{"formula": "Ti5AlGe3", "sg": "P63/mcm", "xc": "DFT-r2SCAN", "magnetic moment per formula unit [μB]": 0.00}
{"formula": "Bi2Cu2HgS5", "sg": "R3m", "xc": "r²SCAN+rVV10", "magnetic moment per formula unit [μB]": 0.00}
{"formula": "Cs2FeF5", "sg": "P4/mmm", "xc": "r²SCAN+rVV10", "magnetic moment per formula unit [μB]": 0.00}
{"formula": "zinc telluride", "xc": "r²SCAN+rVV10", "magnetic moment per formula unit [μB]": 0.00}
{"formula": "barium gadolinium niobate", "sg": "I4/m", "xc": "r²SCAN+D3", "magnetic moment per formula unit [μB]": 7.0}
{"formula": "Be3WN4", "sg": "Pnma", "xc": "DFT-r2SCAN", "magnetic moment per formula unit [μB]": 0.00}
{"formula": "YCu3(OH)6Cl3", "sg": "P-3m1", "xc": "DFT-r2SCAN", "magnetic moment per formula unit [μB]": 0.00}
{"formula": "Cs2KCoF6", "sg": "Immm", "xc": "r²SCAN+U", "magnetic moment per formula unit [μB]": 0.00}
{"formula": "CaMg14NiO16", "sg": "P4/mmm", "xc": "r²SCAN+U", "magnetic moment per formula unit [μB]": 0.00}
{"formula": "MgMnPd4Au2N2", "sg": "I4/mmm", "xc": "DFT-HSE06", "remark": "not the ground state", "magnetic moment per formula unit [μB]": 3.97}
{"formula": "dirubidium chromate", "sg": "Pnma", "xc": "DFT-r2SCAN", "magnetic moment per formula unit [μB]": 0.00}
{"formula": "PtAc2N2", "sg": "I4/mmm", "xc": "DFT-r2SCAN", "magnetic moment per formula unit [μB]": 0.00}
{"formula": "zinc hydroxide fluoride", "sg": "Pnma", "xc": "r²SCAN+rVV10", "magnetic moment per formula unit [μB]": 0.00}
{"formula": "Zr6ReZn5", "sg": "Cmmm", "xc": "DFT-r2SCAN", "magnetic moment per formula unit [μB]": 0.00}
{"formula": "platinum disulphide", "sg": "P21/c", "xc": "r²SCAN+D4", "magnetic moment per formula unit [μB]": 0.00}
{"formula": "HgCd2NpO6", "sg": "R3", "xc": "DFT-r2SCAN", "magnetic moment per formula unit [μB]": 0.00}
{"formula": "CaAu", "sg": "Cmcm", "xc": "r²SCAN+rVV10", "magnetic moment per formula unit [μB]": 0.00}
{"formula": "GdO2", "sg": "P42/mnm", "xc": "PBEsol+SOC", "remark": "another spin order may be lower", "magnetic moment per formula unit [μB]": 5.96}
{"formula": "CuCr2Se4", "sg": "Fd-3m", "xc": "DFT-HSE06", "magnetic moment per formula unit [μB]": 5.68}
{"formula": "TiS", "sg": "F-43m", "xc": "DFT-PBEsol", "remark": "another spin order may be lower", "magnetic moment per formula unit [μB]": 0.62}
{"formula": "LaBi3O6", "sg": "P1", "xc": "DFT-r2SCAN", "magnetic moment per formula unit [μB]": 0.00}
{"formula": "Li2PtSe2", "sg": "Cmc21", "xc": "r²SCAN+rVV10", "magnetic moment per formula unit [μB]": 0.00}
{"formula": "C14 Laves phase ScTc2", "sg": "P63/mmc", "xc": "DFT-r2SCAN", "magnetic moment per formula unit [μB]": 0.00}
{"formula": "NaCoCl3", "sg": "Cmc21", "xc": "r²SCAN+D3(BJ)", "remark": "another spin order may be lower", "magnetic moment per formula unit [μB]": 3.0}